Simulation summary

MoS10Ta4 [Cm]; r2SCAN+rVV10; net spin moment (with spin-orbit coupling) 0.87 μB per formula unit
PdTeY4 [Pnma]; DFT-r2SCAN; net spin moment (with spin-orbit coupling) 1.50 μB per formula unit
Ni4O9Pt2 [P-3c1]; r2SCAN+U; net spin moment (with spin-orbit coupling) 6.04 μB per formula unit
Gd4InIr [F-43m]; DFT-r2SCAN; net spin moment (with spin-orbit coupling) 3.48 μB per formula unit
Ru4Ta3Zr [Pmmm]; DFT-r2SCAN; net spin moment (with spin-orbit coupling) 1.22 μB per formula unit
BrCl2I2Rb6 [C2/m]; r2SCAN+rVV10; net spin moment (with spin-orbit coupling) 0.96 μB per formula unit
Na4O5Sb [I4]; DFT-r2SCAN; net spin moment (with spin-orbit coupling) 1.00 μB per formula unit
Y8Ir [P-62m]; DFT-r2SCAN; net spin moment (with spin-orbit coupling) 1.71 μB per formula unit
Au2IrLa4 [C2/m]; DFT-r2SCAN; net spin moment (with spin-orbit coupling) 0.69 μB per formula unit
Hf2SnY [Cmcm]; DFT-r2SCAN; net spin moment (with spin-orbit coupling) 0.16 μB per formula unit
Y6IrCl10 [P-1]; r2SCAN+rVV10; net spin moment (with spin-orbit coupling) 0.90 μB per formula unit